Simulation summary

Compound	Space group	Method	Remark	Result
kyanite (Al2SiO5)	-	MACE-MPA-0 (machine-learned potential)	-	cell volume (32 atoms) 304.5 Å³; volume per atom 9.516 Å³
BiNdNaI	P4/mmm	PBE	doubtful: the run may have ended in a false, metastable or unconverged electronic or spin state	volume of the unit cell (4 atoms) 140.9 Å³; volume per atom 35.24 Å³
Ti3TaCo4	P4/mmm	SevenNet-l3i5 (machine-learned potential)	-	cell volume (8 atoms) 107.2 Å³
LaPdGe2	Cmcm	PBEsol	-	conventional cell volume (16 atoms) 328.8 Å³
Sr2CuO2F2	I4/mmm	PBEsol	-	unit cell volume (14 atoms) 197.1 Å³
NbVS4	C2/m	rVV10	-	volume of the unit cell 453.1 Å³; number of atoms in the cell 24; volume per atom 18.88 Å³
Gd2MoO6	I-42m	PBEsol	-	cell volume (Z = 2) 261.2 Å³
elemental silicon-II	-	SCC-DFTB (tight binding)	-	unit cell volume 66.40 Å³; number of atoms in the cell 4; volume per atom 16.60 Å³
ordered Sn0.5Ge0.5	R-3m	MACE-MPA-0 (machine-learned potential)	-	conventional cell volume (hexagonal axes) 347.0 Å³; number of atoms in the cell 12; volume per atom 28.92 Å³
VSc3O	P4/mmm	r2SCAN	-	conventional cell volume (5 atoms) 87.85 Å³
GaBSb2	P-4m2	PBEsol	-	unit cell volume (Z = 1) 91.39 Å³; volume per atom 22.85 Å³
Al6GaAs7	I-4m2	PBEsol	-	unit-cell volume 639.0 Å³; number of atoms in the cell 28; volume per atom 22.82 Å³
Zn4Te3S	P-43m	r2SCAN	-	conventional cell volume 209.1 Å³; number of formula units Z 1
BaCeO4	P4_2/mmc	r2SCAN	-	conventional cell volume (12 atoms) 185.6 Å³
SnMnBa2O6	P-3m1	PBE	-	unit cell volume (Z = 1) 158.8 Å³
PbZnB2O6	P2/c	r²SCAN+rVV10	-	volume of the conventional unit cell 404.4 Å³; number of atoms in the cell 40; volume per atom 10.11 Å³